r2SCAN with HSE06 band edges gives a Ge vacancy in Cu2CdGeSeS3 in Cm (in the growth that favours it most) an E<sub>f</sub>(q = +2, E<sub>F</sub> = E<sub>VBM</sub>) of 2.69 eV, an E<sub>f</sub>(q = +1, E<sub>F</sub> = E<sub>VBM</sub>) of 3.15 eV and an E<sub>f</sub>(q = -2, E<sub>F</sub> = E<sub>VBM</sub>) of 5.72 eV. r2SCAN+rVV10 predicts that BaB<sub>2</sub>S in P4/nmm, tetragonal has a mean atomic volume of 19.1 Å^3/atom. r2SCAN+U gives K<sub>4</sub>U<sub>3</sub>MoO<sub>12</sub> in I4/mmm, tetragonal a mean K Bader volume of 17.8 Å³, a mean U Bader volume of 14.3 Å³, a mean Mo Bader volume of 13.2 Å³ and a mean O Bader volume of 14.7 Å³. HSE gives NiSbSe in Pmn21 a size of the largest magnetic moment inside any nickel atomic sphere of 0.98 μB. r²SCAN predicts that La<sub>6</sub>Ir<sub>2</sub>PtAu<sub>3</sub> in C2/m, monoclinic has an ε<sub>1</sub> at 633 nm of -16 and an ε″(633 nm) of 15. r²SCAN gives Cu<sub>4</sub>AgAu<sub>3</sub> in I4/mmm, tetragonal an unscreened plasma energy of the conduction electrons of 8.34 eV, a minimum unscreened plasma energy over polarizations of 8.18 eV, a plasmonic quality factor −ε<sub>1</sub>/ε<sub>2</sub> at 633 nm of 1.6, a solar absorptance of an opaque sample of 20 %, a T<sub>lum</sub> (film thickness 10 nm) of 43 % and a spectral extent of optical hyperbolicity of 0.00 eV. r²SCAN gives YAgSe<sub>2</sub> in P-42<sub>1</sub>m, tetragonal a mean atomic volume of 24.6 Å^3/atom. GGA-PBEsol gives Pb<sub>2</sub>ScO<sub>3</sub>F in P4/nmm, tetragonal a ΔE<sub>f</sub> of -2.23 eV/atom.